At the DFT-r2SCAN level, ZrAg3In [Cmcm] shows a σ_abs/V for a small spherical nanoparticle in water at λ = 400–700 nm of 16 μm²/μm³ and a σ_abs/V for a small spherical nanoparticle in water at λ = 700–1350 nm of 5.9 μm²/μm³.